Calculated properties

At the r2SCAN+rVV10 level, Bi2 Ga2 Y5 in Cmce, #64 shows an E_hull of 0.0 meV/atom, a cohesion energy of 4.56 eV atom⁻¹, a N(EF) of 0.26 per eV per atom, a Sommerfeld parameter γ from the bare DOS at EF of 5.58 mJ/(mol K²), a mass density of 6.78 g/cm3 and a SOC-corrected formation energy of -0.895 eV atom⁻¹.